DFT results

| Compound | Space group | System | Theory | Remark | Result |
|---|---|---|---|---|---|
| H12K2N6Sn | No. 148 | potassium-site europium (Eu_{K}) | r2SCAN with HSE06 band edges | further charges may be stable | unpaired electrons (charge +2) 6; unpaired electrons (charge +1) 7; unpaired electrons (charge 0) 8 |
| Ca3O7Ti2 | No. 139 | negative charge carriers (e⁻) | HSE06 with spin–orbit coupling | - | highest power factor over relaxation time (300 K) 7.9 ×10¹⁰ W/(m K² s); highest power factor over relaxation time (600 K) 20 ×10¹⁰ W/(m K² s); highest power factor over relaxation time (900 K) 32 ×10¹⁰ W/(m K² s) |
| Mg8IrZn2 | Imm2 | - | r2SCAN meta-GGA | - | interband ε2 (3 eV) 9.4; interband ε2 (5 eV) 2.7 |
| SmOCl (samarium oxychloride) | No. 129 | - | r2SCAN shifted to the HSE06 gap | - | refractive index at long wavelengths 1.99; electronic permittivity 3.95; refractive index at 589 nm 2.02; birefringence at long wavelengths 0.039; birefringence at 589 nm 0.041; Abbe number 44 |